First-principles data

Within DFT-r2SCAN, the Sc-Ir-In compound Sc$_3$Ir$_2$In$_3$ (P$\bar{6}$2m) is found to have a cell volume of 157.8 Å³ and a number of formula units Z of 1.
Cd1 Sb1 Sc1 Te1 (R3m) was studied in DFT-HSE06, where its cell volume (hexagonal axes) equals 427.5 Å³ and its number of atoms in the cell equals 12.